Simulation summary

[r2SCAN meta-GGA] PuSrGe (space group P4/nmm, #129): mean Bader basin volume (Sr) = 22.3 Å³, mean Bader basin volume (Pu) = 26.5 Å³, mean Bader basin volume (Ge) = 39.4 Å³
[phonons at Γ and the response to a field (r2SCAN+rVV10)] K2ThS3 (space group C2/m), temperature: 600, carriers: electrons, doping: 19: static permittivity, as AMSET was given it = 9.9, polar phonon's effective energy = 34 meV
[r2SCAN meta-GGA] ordered W₀.₇₅Mo₀.₂₅ (space group Fm3̄m, #225), (111) surface, terminated by a half layer of Mo, with W beneath: work function = 4.07 eV
[DFT-LDA] RuV₂ (space group I4/mmm, #139): density of states within about 0.2 eV of the Fermi level = 0.712 states/eV per atom, mean Fermi velocity = 4.423 10⁵ m/s, shear modulus (Hill average) = 117.6 GPa, Young's modulus (Hill average) = 308.1 GPa, elastic constant C11 = 453.8 GPa, elastic constant C12 = 188.8 GPa
[HSE06 hybrid DFT] Bi(TeO3)I (space group Pmn21): formation energy = -0.91 eV per atom
[r2SCAN+rVV10] ordered Ba₀.₂₅Sr₀.₇₅GaSi (space group P6̄m2, #187): computed band gap = 0.00 eV
[r2SCAN with HSE06 band edges] 4H-SiC, Fe-for-Si substitution (Fe_Si), 2b site (1/3, 2/3, 0.25), under the growth conditions most favorable for the defect: formation energy with Fermi level at valence band top (charge +2) = 2.03 eV, formation energy with Fermi level at valence band top (charge +1) = 2.38 eV, formation energy with Fermi level at valence band top (charge 0) = 3.30 eV, formation energy with Fermi level at valence band top (charge -1) = 4.73 eV, formation energy with Fermi level at valence band top (charge -2) = 7.86 eV
[r2SCAN+U] NpSrRbCl₆ (space group P3̄1c, #163): sizes of spin moments (with spin-orbit coupling, Np) = 3.58 μB, net spin moment (with spin-orbit coupling) = 3.88 μB per formula unit